DFT results

Compound  Symmetry  measured  Theory  Result
ordered Cd0.5Zn0.5Sb  P212121  -  r2SCAN+rVV10  modulus of rigidity 27 GPa; Young's modulus of elasticity 68 GPa
pyrochlore holmium dititanate  -  -  r2SCAN  modulus of rigidity 114 GPa; Young's modulus of elasticity 289 GPa
AuCuCaGe2  I-4m2  -  r2SCAN  modulus of rigidity 30.1 GPa; Young's modulus of elasticity 81.0 GPa; Poisson coefficient 0.34; D_calc 7.85 g/cm^3; hydrostatic bulk modulus 85.1 GPa; universal anisotropy index (5G_V/GR + KV/KR − 6) 0.74
Heusler GaTaRu2  Fm-3m  -  r2SCAN  modulus of rigidity 137 GPa; Young's modulus of elasticity 350 GPa; Poisson coefficient 0.28; D_calc 12.9 g/cm^3; hydrostatic bulk modulus 263 GPa; universal anisotropy index (5G_V/GR + KV/KR − 6) 0.00
CuBa6N2  C2/m  -  r2SCAN+rVV10  modulus of rigidity 7.4 GPa; Young's modulus of elasticity 18.7 GPa; Poisson coefficient 0.26; D_calc 4.18 g/cm^3; hydrostatic bulk modulus 11.1 GPa; universal anisotropy index (5G_V/GR + KV/KR − 6) 2.0
SnRh6W  P4/mmm  -  r2SCAN  modulus of rigidity 132 GPa; Young's modulus of elasticity 337 GPa
AlW2Ge3  P4mm  -  r2SCAN  modulus of rigidity 142 GPa; Young's modulus of elasticity 341 GPa; Poisson coefficient 0.20; D_calc 11.3 g/cm^3; hydrostatic bulk modulus 190 GPa; universal anisotropy index (5G_V/GR + KV/KR − 6) 0.70
ZnSr2As  Amm2  -  r2SCAN+rVV10  modulus of rigidity 28.1 GPa; Young's modulus of elasticity 68.4 GPa; Poisson coefficient 0.22; D_calc 4.57 g/cm^3; hydrostatic bulk modulus 40.6 GPa; universal anisotropy index (5G_V/GR + KV/KR − 6) 0.23
Y5RhAu2  Pbam  -  r2SCAN  modulus of rigidity 22.0 GPa; Young's modulus of elasticity 60.0 GPa; Poisson coefficient 0.36; D_calc 7.74 g/cm^3; hydrostatic bulk modulus 70.2 GPa; universal anisotropy index (5G_V/GR + KV/KR − 6) 0.73
Ba3MgGeN4  Pnna  -  r2SCAN  modulus of rigidity 32.5 GPa; Young's modulus of elasticity 84.6 GPa; Poisson coefficient 0.30; D_calc 5.63 g/cm^3; hydrostatic bulk modulus 70.1 GPa; universal anisotropy index (5G_V/GR + KV/KR − 6) 0.73
Fe2Sr3B4C4AsP  Aea2  -  r2SCAN  modulus of rigidity 76 GPa; Young's modulus of elasticity 183 GPa
Au4CuMn  C2/m  -  r2SCAN  modulus of rigidity 25.1 GPa; Young's modulus of elasticity 71.0 GPa; Poisson coefficient 0.42; D_calc 15.5 g/cm^3; hydrostatic bulk modulus 141 GPa; universal anisotropy index (5G_V/GR + KV/KR − 6) 5.6
CuC5NH5Cl3  P-1  -  r2SCAN+rVV10  modulus of rigidity 9.3 GPa; Young's modulus of elasticity 24.7 GPa; Poisson coefficient 0.33; D_calc 2.30 g/cm^3; hydrostatic bulk modulus 20.5 GPa; universal anisotropy index (5G_V/GR + KV/KR − 6) 6.5
IrKRb2H6  Fm-3m  -  r2SCAN  modulus of rigidity 17.1 GPa; Young's modulus of elasticity 42.5 GPa; Poisson coefficient 0.24; D_calc 4.34 g/cm^3; hydrostatic bulk modulus 27.4 GPa; universal anisotropy index (5G_V/GR + KV/KR − 6) 0.00
Nb5BaO8  P4/m  -  r2SCAN  modulus of rigidity 92.4 GPa; Young's modulus of elasticity 238 GPa; Poisson coefficient 0.29; D_calc 6.71 g/cm^3; hydrostatic bulk modulus 184 GPa; universal anisotropy index (5G_V/GR + KV/KR − 6) 0.89
La5CaS8  I-4  -  r2SCAN  modulus of rigidity 33.6 GPa; Young's modulus of elasticity 87.2 GPa; Poisson coefficient 0.30; D_calc 4.94 g/cm^3; hydrostatic bulk modulus 71.6 GPa; universal anisotropy index (5G_V/GR + KV/KR − 6) 0.23
Y5Ir3  P4/ncc  -  r2SCAN  modulus of rigidity 30.2 GPa; Young's modulus of elasticity 81.5 GPa; Poisson coefficient 0.35; D_calc 8.97 g/cm^3; hydrostatic bulk modulus 88.5 GPa; universal anisotropy index (5G_V/GR + KV/KR − 6) 0.23
Cu3Y7  P63mc  -  r2SCAN  modulus of rigidity 18.8 GPa; Young's modulus of elasticity 50.3 GPa; Poisson coefficient 0.34; D_calc 5.08 g/cm^3; hydrostatic bulk modulus 52.9 GPa; universal anisotropy index (5G_V/GR + KV/KR − 6) 0.45
CdI2-type manganese diiodide  -  density 5.01 g/cm³ (CdI2 type, from X-ray lattice parameters, X-ray diffraction)  r2SCAN+U+rVV10  modulus of rigidity 10.8 GPa; Young's modulus of elasticity 27.2 GPa; Poisson coefficient 0.26; D_calc 5.04 g/cm^3; hydrostatic bulk modulus 17.5 GPa; universal anisotropy index (5G_V/GR + KV/KR − 6) 1.9
WTa11  Cmmm  -  r2SCAN  modulus of rigidity 68.3 GPa; Young's modulus of elasticity 185 GPa; Poisson coefficient 0.35; D_calc 16.9 g/cm^3; hydrostatic bulk modulus 209 GPa; universal anisotropy index (5G_V/GR + KV/KR − 6) 0.05
Zr3Ir2PdZnAl2  Amm2  -  r2SCAN  modulus of rigidity 58.8 GPa; Young's modulus of elasticity 158 GPa; Poisson coefficient 0.34; D_calc 9.44 g/cm^3; hydrostatic bulk modulus 162 GPa; universal anisotropy index (5G_V/GR + KV/KR − 6) 1.7
ZnErAsO  P4/nmm  -  r2SCAN  modulus of rigidity 40.2 GPa; Young's modulus of elasticity 104 GPa; Poisson coefficient 0.30; D_calc 8.01 g/cm^3; hydrostatic bulk modulus 85.2 GPa; universal anisotropy index (5G_V/GR + KV/KR − 6) 1.6
Sn2Bi2S5  P-3m1  -  r2SCAN+rVV10  modulus of rigidity 24.2 GPa; Young's modulus of elasticity 60.6 GPa; Poisson coefficient 0.26; D_calc 5.94 g/cm^3; hydrostatic bulk modulus 38.8 GPa; universal anisotropy index (5G_V/GR + KV/KR − 6) 1.3
Cu4In3AlSe8  P1  -  r2SCAN+rVV10  modulus of rigidity 25 GPa; Young's modulus of elasticity 66 GPa